DFT results

Q: What does r2SCAN+rVV10 give for C18H14AuCl2PSe (P-1)?
A: The formation energy is 0.0 eV per atom.

Q: What does DFT-r2SCAN give for chalcopyrite silver aluminum diselenide?
A: The formation energy is -0.7 eV per atom.

Task: estimate the PET-OMat-S (machine-learned potential) result for MoRuSi3VZr3 (Pm).
Answer: formation energy -0.8 eV per atom

Q: What does DFT-r2SCAN give for BHfInIr6 (P4/nmm)?
A: The formation energy is -0.6 eV per atom.

Task: estimate the DFT-r2SCAN result for Ag2Ga3Ta (P4mm).
Answer: formation energy 0.1 eV per atom

Task: estimate the DFT-PBEsol result for TiTe3 (titanium tritelluride) (P4/mmm).
Answer: formation energy 0.0 eV per atom

Q: What does r2SCAN+rVV10 give for Mg2NpRb3Se6 (C2/m)?
A: The formation energy is -1.4 eV per atom.

Task: estimate the DFT-PBEsol result for Ni2CuAl4 (C2/m).
Answer: formation energy -0.4 eV per atom

Task: estimate the rev-vdW-DF2 result for AgAuF4 (silver tetrafluoroaurate) (Pmmm) (SL with (m, n) = (1, 1)).
Answer: formation energy -1.0 eV per atom

Q: What does DFT-r2SCAN give for GeLaNiSn (Cmcm)?
A: The formation energy is -0.8 eV per atom.

Q: What does DFT-r2SCAN give for CaFeBN (P4/nmm)?
A: The formation energy is -0.8 eV per atom.

Task: estimate the DFT-r2SCAN result for Sc3MgIn2 (C2/m).
Answer: formation energy -0.4 eV per atom

Task: estimate the DFT (LDA) result for Br2Cl4Cs2Te (I4/mmm).
Answer: formation energy -1.5 eV per atom

Task: estimate the SevenNet-l3i5 (machine-learned potential) result for Pb3PtSeTe3 (R3m) (remark: doubtful: it relaxed to a cell whose proportions differ from the given one's by over 8%).
Answer: formation energy -0.4 eV per atom

Q: What does DFT-PBEsol give for Mg2PbSnSe4 (Pmm2)?
A: The formation energy is -0.8 eV per atom.

Q: What does DFT-HSE06 give for BaYb2CuO5 (Pnma)?
A: The formation energy is -2.6 eV per atom.

Q: What does DFT-r2SCAN give for Hf3In2S6 (C2/m)?
A: The formation energy is -1.4 eV per atom.

Task: estimate the r2SCAN+U result for MgFe2O4 (P4122).
Answer: formation energy -2.1 eV per atom
In the lab, MgFe2O4 (Fd-3m) shows a formation enthalpy of -349.9 kcal/mol (298 K).

Q: What does DFT-r2SCAN give for HfCuZn (Immm)?
A: The formation energy is -0.2 eV per atom.

Q: What does DFT-r2SCAN give for Cu2FeInSe4 (P-4m2)?
A: The formation energy is -0.5 eV per atom.

Task: estimate the DFT-r2SCAN result for InNb10Sn3Ti2 (Pmmm).
Answer: formation energy -0.2 eV per atom

Task: estimate the DFT-HSE06 result for Ga5Al3Sb4As4 (Amm2).
Answer: formation energy -0.4 eV per atom

Task: estimate the optB86b-vdW result for ordered CaMgSn0.25Ge0.75 (I4mm) (remark: doubtful: it includes the strain energy of another functional's geometry).
Answer: formation energy -0.6 eV per atom

Task: estimate the r2SCAN+U+rVV10 result for Na6Mn3Br14 (P3).
Answer: formation energy -1.4 eV per atom

Q: What does rev-vdW-DF2 give for MoPtS4 (C2/m)?
A: The formation energy is -0.5 eV per atom.

Task: estimate the DFT-HSE06 result for CuMgPdZr (F-43m) (remark: doubtful: it includes the strain energy of another functional's geometry).
Answer: formation energy -0.5 eV per atom

Q: What does DFT (LDA) give for beta-YDS?
A: The formation energy is -3.6 eV per atom.

Task: estimate the MS2 result for chalcopyrite copper aluminium diselenide (I-42d).
Answer: formation energy -0.6 eV per atom

Q: What does DFT-PBEsol give for AsMoP2Ta2 (Amm2)?
A: The formation energy is -0.8 eV per atom.

Q: What does DFT-r2SCAN give for LaPaS3 (Pnma)?
A: The formation energy is -2.2 eV per atom.

Task: estimate the DFT (LDA) result for CaO7Ti2Zr (C2) (remark: doubtful: it includes the strain energy of another functional's geometry).
Answer: formation energy -3.5 eV per atom
Experiment gives CaO7Ti2Zr (zirconolite, C2/c) a formation enthalpy of -3713.8 kJ/mol, or -3.4992 eV/atom (298.15 K, oxide melt solution calorimetry).

Q: What does DFT-r2SCAN give for O4PdTb2 (P21/c)?
A: The formation energy is -2.9 eV per atom.